Computed values

YIrAl$_5$ (P4/mmm); r2SCAN; relative increase in electrical resistivity with temperature at 300 K 0.38 % per K; 77 K resistivity 1.6 uOhm cm; 8 nm wire resistivity at 300 K along the best of three axes 23 uOhm cm; current-weighted MFP at 300 K 16 nm; Drude scattering time τ at 300 K 18 fs; electronic thermal conductivity LσT at 300 K (Wiedemann–Franz) 59 W/mK
YNiGa (Pnma); r2SCAN; relative increase in electrical resistivity with temperature at 300 K 0.35 % per K; 77 K resistivity 9.2 uOhm cm; 8 nm wire resistivity at 300 K along the best of three axes 51 uOhm cm; current-weighted MFP at 300 K 3.7 nm; Drude scattering time τ at 300 K 8.1 fs; electronic thermal conductivity LσT at 300 K (Wiedemann–Franz) 15 W/mK
HfRuIrIn (F-43m); PBEsol + SOC; relative increase in electrical resistivity with temperature at 300 K 0.36 % per K; 77 K resistivity 2.3 uOhm cm; 8 nm wire resistivity at 300 K along the best of three axes 100 uOhm cm; current-weighted MFP at 300 K 66 nm; Drude scattering time τ at 300 K 110 fs; electronic thermal conductivity LσT at 300 K (Wiedemann–Franz) 50 W/mK